Cs₈Au₅H [I-4] by r²SCAN => closest Cs–H contact distance 3.38 Å, closest Cs–Au contact distance 3.56 Å
TiAgAl₆ [P-6m2] by r²SCAN => d_NN(Al–Al) 2.71 Å, closest Ag–Al contact distance 2.77 Å, closest Ti–Al contact distance 2.77 Å
SrPdBr4 [I-4m2] by r2SCAN+rVV10 => closest Pd–Br contact distance 2.45 Å, closest Sr–Br contact distance 3.16 Å
HfPt6Ag [P4/mmm] by r²SCAN => closest Hf–Pt contact distance 2.80 Å, d_NN(Pt–Pt) 2.80 Å, closest Pt–Ag contact distance 2.82 Å
RhZnSn [P4/nmm] by r²SCAN => d_NN(Zn–Zn) 2.57 Å, closest Rh–Zn contact distance 2.68 Å, closest Rh–Sn contact distance 2.71 Å
Cs₂PbNiBr₆ [Fm-3m] by r2SCAN+U+rVV10 => closest Ni–Br contact distance 2.56 Å, closest Pb–Br contact distance 2.95 Å, closest Cs–Br contact distance 3.90 Å
HfCo4Sn [F-43m] by r²SCAN => d_NN(Co–Co) 2.41 Å, closest Hf–Co contact distance 2.86 Å, closest Co–Sn contact distance 2.87 Å
Zr₄NbRh₃ [P4/mmm] by r²SCAN => closest Zr–Rh contact distance 2.80 Å, closest Zr–Nb contact distance 2.93 Å
La2PtZn4Ge3 [P-4m2] by r²SCAN => closest Zn–Ge contact distance 2.47 Å, closest Pt–Zn contact distance 2.54 Å, closest La–Zn contact distance 3.27 Å
Mn₃Au₅ [P4/mmm] by r²SCAN => closest Mn–Au contact distance 2.75 Å
VRh₃Pt₂ [Cmmm] by r²SCAN => closest V–Rh contact distance 2.59 Å, closest Rh–Pt contact distance 2.64 Å, d_NN(Pt–Pt) 2.69 Å
Tl3PaSe4 [Cmmm] by r2SCAN+rVV10 => closest Pa–Se contact distance 2.69 Å, closest Tl–Se contact distance 3.17 Å